Simulation summary

## hexagonal CaYPd4Mg2 (P-6m2)
MACE-MPA-0 (machine-learned potential) results
unit cell volume: 162.8 Å³
number of atoms in the cell: 8

## trigonal ZrAl2Si2 (P-3m1)
DFT-LDA results
unit cell volume: 87.91 Å³
number of formula units Z: 1
volume per atom: 17.58 Å³

## hexagonal Ru3Ga (P6_3/mmc)
GGA-PBEsol results
unit cell volume: 108.2 Å³
number of formula units Z: 2

## L12 Pd3Mn
MACE-MPA-0 (machine-learned potential) results
unit cell volume (Z = 1): 61.59 Å³

## CuAu-ordered GaAlAs2 (P-4m2)
PET-MAD-S 1.6 (machine-learned potential) results
unit cell volume: 91.53 Å³
number of formula units Z: 1

## CuPt-ordered GaP0.5As0.5 (R3m)
CHGNet 0.3.0 (machine-learned potential) results
unit cell volume (hexagonal axes, 12 atoms): 264.6 Å³
volume per atom: 22.05 Å³

## cubic caesium aluminate (CsAlO2) (Fd-3m)
PET-MAD-S 1.6 (machine-learned potential) results
unit cell volume: 535.8 Å³
number of formula units Z: 8

## tetragonal WOI4 (I4/m)
vdW-DF-cx results
unit cell volume (Z = 2): 348.9 Å³